formula; space group; theory; result
FeVTi2; P4/mmm, tetragonal; SevenNet-l3i5 (machine-learned potential); "unit-cell volume 55.86 Å³; number of formula units Z 1"
BSb; P-6m2; LDA; unit-cell volume (Z = 2) 87.62 Å³
Pb2RbCsI6; Pmn2_1, orthorhombic; r²SCAN; "unit-cell volume (20 atoms) 908.0 Å³; volume per atom 45.40 Å³"
Zn5SSe3Te; Imm2, orthorhombic; LDA; "unit-cell volume 451.7 Å³; number of atoms in the cell 20"
CsLaSeTe; R3m; SevenNet-0 (machine-learned potential); "unit-cell volume (hexagonal axes) 486.3 Å³; number of formula units Z 3"
SnIrSe; P21/c; r²SCAN+rVV10; "unit-cell volume 244.1 Å³; number of atoms in the cell 12"
Mg6BaSi2As2; I4/mmm, tetragonal; r²SCAN; "unit-cell volume 513.9 Å³; number of atoms in the cell 22"
ferroelectric lithium niobate; -; SevenNet-l3i5 (machine-learned potential); "unit-cell volume (hexagonal axes) 333.6 Å³; number of atoms in the cell 30; volume per atom 11.12 Å³"
InAgMgS3; Cm, monoclinic; LDA; "unit-cell volume 276.0 Å³; number of atoms in the cell 12; volume per atom 23.00 Å³"
MnMoP; Pnma, orthorhombic; r²SCAN; "unit-cell volume 152.5 Å³; number of formula units Z 4"
BiMgK; P4/nmm, tetragonal; r²SCAN; "unit-cell volume 202.7 Å³; number of atoms in the cell 6; volume per atom 33.78 Å³"
HCoSe2; Cmcm; PET-OMat-S (machine-learned potential); unit-cell volume (Z = 4) 268.4 Å³